Crystal  Case  Method  Work function φ [eV]
Zr3RhN  (110) film, about 9 Å thick (on the ordered crystal's own axes), with Ti for the outermost Zr  r2SCAN  3.49